Simulation summary

Compound & Symmetry & Case & Theory & Remark & Result \\
\hline
rhodium titanium telluride Rh$_{2}$TiTe$_{3}$ & P2$_{1}$/m, no. 11 & - & r2SCAN+rVV10 & - & N(E$_{F}$) including spin-orbit coupling 0.60 per eV per atom \\
rubidium palladium hydride Rb$_{3}$PdH$_{5}$ & P4/mbm, no. 127 & - & DFT-r2SCAN & - & electron eff. mass (ab plane) 1.3 m_e; electron effective mass along c 1.3 m_e \\
Ge$_{15}$As$_{17}$Sb$_{5}$Te$_{63}$ glass (at.%) & - & - & r2SCAN+rVV10 & a learned potential made the glass; this method failed its lab check; its conductivities tend to be low & Allen-Feldman thermal conductivity at 600 K 0.130 W m⁻¹ K⁻¹ \\
Mg$_{3}$TeO$_{6}$ & R3, no. 146 & temp. 600 K & DFT-r2SCAN & - & size of cubic forces relative to harmonic forces in per cent for classical thermal motion 19; 4ph percentage of the scattering rate of heat-carrying modes 7; Wigner coherence term as a percentage of total κ$_{L}$ 10 \\